First-principles data

crystal, space group, theory, ΔH_f [eV/atom]
ZrTiN, C2/m, r2SCAN, -1.36
black dioptase (copper metasilicate), -, r²SCAN+U, -2.16